Simulation summary

| Formula | Space group | Functional | Result |
|---|---|---|---|
| In2Al5As4P3 | R3m, rhombohedral | PET-OMat-S (machine-learned potential) | cell volume V (hexagonal axes) 1005 Å³; number of atoms in the cell 42 |
| Ca2TbCr3Te4 | P4mm, tetragonal | DFT-r2SCAN | unit-cell volume (Z = 1) 266.9 Å³; volume per atom 26.69 Å³ |
| Ti2MoAlN2 | Imm2, orthorhombic | MS0 | volume of the unit cell 144.5 Å³; number of formula units Z 2 |
| Sr2TiNbO6 | P4/mmm, tetragonal | DFT-PBEsol | cell volume V 124.2 Å³; number of atoms in the cell 10 |
| Y2Te | Pnma | r²SCAN+rVV10 | unit cell volume (12 atoms) 344.5 Å³ |
| EuPtAs2 | Cmcm, orthorhombic | PET-OMat-S (machine-learned potential) | unit cell volume 348.2 Å³; number of atoms in the cell 16 |
| HfNiSb | Pnma, orthorhombic | DFT-PBE | volume of the conventional unit cell 213.5 Å³; number of formula units Z 4; volume per atom 17.79 Å³ |
| BiSb5SeTe8 | Cm, monoclinic | HSE06+D3 | volume of the conventional unit cell 967.4 Å³; number of atoms in the cell 30 |
| BaMnP2O7 | P-1, triclinic | r²SCAN+U | unit cell volume (Z = 2) 292.6 Å³ |
| TaNb3Co2Si4 | C2, monoclinic | DFT-HSE06 | conventional cell volume (20 atoms) 276.4 Å³; volume per atom 13.82 Å³ |
| UPdSn | P6/mmm, hexagonal | optB86b-vdW | unit cell volume (6 atoms) 122.6 Å³ |
| B3 beryllium selenide | - | rev-vdW-DF2 | conventional cell volume (Z = 4) 137.7 Å³; volume per atom 17.21 Å³ |
| rock salt tantalum monocarbide | - | DFT-PBE | volume of the conventional unit cell (8 atoms) 89.68 Å³ |
| Ba2CuGeSi2 | Imm2, orthorhombic | r²SCAN+rVV10 | unit cell volume 304.0 Å³; number of formula units Z 2 |
| Zr3HfTi2Pd6 | Cmmm | MS-PBEl | conventional cell volume 419.4 Å³; number of formula units Z 2 |
| B2 GdCd | - | DFT-r2SCAN | unit cell volume (2 atoms) 53.06 Å³ |
| ZnZr3Ti2 | P4/mmm | DFT-PBEsol | conventional cell volume (Z = 1) 114.1 Å³ |
| ScAl3O6 | R3, rhombohedral | DFT-HSE06 | conventional cell volume (hexagonal axes, Z = 3) 275.4 Å³ |
| YZrPSe | R3m, rhombohedral | DFT-r2SCAN | cell volume V (hexagonal axes) 258.0 Å³; number of formula units Z 3 |
| Cr2CAs | R-3m, rhombohedral | DFT-r2SCAN | unit cell volume (hexagonal axes, Z = 3) 144.8 Å³; volume per atom 12.07 Å³ |
| C5H3I2N | Fmm2, orthorhombic | r²SCAN+D3(BJ) | cell volume (44 atoms) 709.2 Å³; volume per atom 16.12 Å³ |
| Sr2IrCd2 | C2/m, monoclinic | DFT-HSE06 | volume of the conventional unit cell 580.3 Å³; number of formula units Z 4 |
| TiNi2Ge | P6_3/mmc, hexagonal | GAM | cell volume V 105.0 Å³; number of atoms in the cell 8; volume per atom 13.13 Å³ |
| SnIrCl5 | P2_1, monoclinic | DFT-r2SCAN | volume of the conventional unit cell 419.6 Å³; number of formula units Z 2; volume per atom 29.97 Å³ |